- orthorhombic GaAg5Pd6 [Immm, #71]: phonons alone in r2SCAN, at 300 K 300 K mean free path of conduction electrons 46.8 nm, r2SCAN electron-phonon resistivity at 300 K, SOC-corrected where applicable 3.49 uOhm cm